Al8SbAs7 (space group F-43m), arsenic self-interstitial (As(i)), at the defect's most favorable μ limit by r²SCAN with HSE06 band edges => formation energy at the VBM for charge state 0 3.94 eV, formation energy at the VBM for charge state -1 4.87 eV
MgCd2ZnTe4 (space group I-4), zinc vacancy (V(Zn)), at the defect's most favorable μ limit by r²SCAN+rVV10 with HSE06 band edges (remark: further charges may be stable) => formation energy at the VBM for charge state +4 2.54 eV, formation energy at the VBM for charge state +3 1.98 eV, formation energy at the VBM for charge state +2 1.78 eV, formation energy at the VBM for charge state 0 1.98 eV, formation energy at the VBM for charge state -1 2.29 eV, formation energy at the VBM for charge state -2 3.22 eV
Gd2S3-type Y2O3 (space group Pnma), S on O's site, site 4c at 0.03 0.25 0.39, in the growth that favours it most by r²SCAN with HSE06 band edges (remark: further charges may be stable) => formation energy at the VBM for charge state +4 -2.02 eV, formation energy at the VBM for charge state +3 -0.32 eV, formation energy at the VBM for charge state +2 0.21 eV, formation energy at the VBM for charge state 0 2.88 eV
HP2-silicon disulfide (space group P2_1/c), titanium-for-silicon substitution (Ti(Si)), Wyckoff site 4e at 0.37, 0.13, 0.0, growth conditions giving the lowest defect formation energy by r²SCAN with HSE06 band edges => formation energy at the VBM for charge state 0 0.75 eV, formation energy at the VBM for charge state -1 3.73 eV, formation energy at the VBM for charge state -2 8.06 eV
Na2Se3 (space group Pnma), I on Se's site, site 4c at 0.02 0.25 0.65, in the growth that favours it most by r²SCAN with HSE06 band edges (remark: further charges may be stable) => formation energy at the VBM for charge state +1 0.68 eV, formation energy at the VBM for charge state 0 1.23 eV, formation energy at the VBM for charge state -1 1.66 eV
clinobarylite (BaBe2Si2O7), aluminum-for-silicon substitution (Al(Si)), at the defect's most favorable μ limit by r²SCAN with HSE06 band edges => formation energy at the VBM for charge state +1 1.58 eV, formation energy at the VBM for charge state 0 2.03 eV, formation energy at the VBM for charge state -1 3.59 eV
magnesium aluminate spinel (space group Fd-3m), magnesium self-interstitial (Mg(i)), at the defect's most favorable μ limit by r²SCAN with HSE06 band edges (remark: further charges may be stable) => formation energy at the VBM for charge state +2 -5.74 eV
Cu2MgSiS4 (space group Pmn2_1), fluorine-for-sulfur substitution (F(S)), lattice site 2a (0 0.36 0.89), growth environment most favourable for its incorporation by r²SCAN with HSE06 band edges => formation energy at the VBM for charge state +1 0.82 eV, formation energy at the VBM for charge state 0 3.00 eV, formation energy at the VBM for charge state -1 4.25 eV